DFT results

According to DFT (r2SCAN), YSc5Ga3 (P63/mcm) has a log moment slope with log volume of 0.30 and a hydrostatic bulk modulus of 71.4 GPa.